{"compound": "orthorhombic TiBr₂F", "space_group": "Immm, no. 71", "method": "HSE06", "theoretical single-layer band gap [eV]": 2.62}